Computed values

| Compound | Symmetry | Theory | Remark | Total spin moment [μB/formula unit] |
|---|---|---|---|---|
| Al$_{2}$ClF$_{6}$Tl | No. 100 | DFT (r2SCAN) | - | 0.00 |
| AsS$_{4}$Sr$_{6}$ | No. 63 | r2SCAN+rVV10 | - | 1.0 |
| Zr2TiI6 | R-3m | r2SCAN+rVV10 | - | 0.00 |
| FeNi$_{6}$Pt | No. 123 | DFT (PBE) | - | 6.93 |
| AgCr$_{2}$S$_{4}$ | No. 12 | DFT (r2SCAN) | - | 5.06 |
| Bi$_{2}$RhZr$_{6}$ | No. 189 | DFT (r2SCAN) | - | 0.00 |
| ClGe | No. 194 | vdW-DF3-opt2 | - | 0.00 |
| ScSe$_{2}$Te$_{2}$V | No. 187 | PBE+D3(BJ) | another spin order may be lower | 0.86 |
| CoFe$_{2}$MnPt$_{2}$ | No. 99 | PBEsol+SOC | doubtful; another spin order may be lower | 5.44 |
| monoclinic La$_{2}$O$_{7}$Ti$_{2}$ | - | SCAN | - | 0.00 |
| CsGe$_{2}$Ir$_{2}$ | No. 139 | DFT (r2SCAN) | - | 0.00 |
| CoNi7 | P4/mmm | DFT (PBE) | - | 6.23 |
| Mn$_{2}$Si$_{6}$V | No. 21 | DFT (r2SCAN) | - | 0.00 |
| CsK$_{2}$O$_{4}$Rb | No. 164 | DFT (r2SCAN) | - | 0.00 |
| Co$_{2}$Ni$_{6}$Pd | No. 12 | r2SCAN+rVV10 | another spin order may be lower | 8.50 |
| Cs3RbO2 | Pm | DFT (r2SCAN) | - | 0.00 |